Calculated properties

## In5As4Sb (R3m), same cell size and shape as In5P4Sb
DFT-r2SCAN results
mean distance to the nearest neighbour: 2.594 Å
mean distance from the As site to its 4 nearest neighbours: 2.593 Å

## Sc-Ni-Ga compound ScNi2Ga (Fm-3m), (110)-oriented surface, 10.5 Å thick film
DFT-r2SCAN results
mean distance to the nearest neighbour: 2.519 Å
distance between the film's outermost nuclei: 8.780 Å
shortest distance between two atoms: 2.447 Å